## monoclinic lanthanum phosphate
PBE+D3 results
elastic constant C33: 174 GPa
elastic constant C44: 45.2 GPa
elastic constant C66: 44.7 GPa

## cubic perovskite rubidium calcium fluoride
vdW-DF3-opt2 results
elastic constant C33: 118 GPa
elastic constant C44: 20.8 GPa
elastic constant C66: 20.8 GPa

## AlTa₂C MAX phase
HSEsol results
elastic constant C33: 364 GPa
elastic constant C44: 172 GPa
elastic constant C66: 112 GPa

## rhombohedral ruthenium monosilicide (RuSi) in R3̄m
DFT (PBEsol) results
elastic constant C33: 388.8 GPa
elastic constant C44: 159.0 GPa
VRH Poisson's ratio: 0.311
longitudinal wave speed cL in a polycrystal: 7.086 km/s
isotropic aggregate VS: 3.711 km/s
Debye temperature (elastic): 534.9 K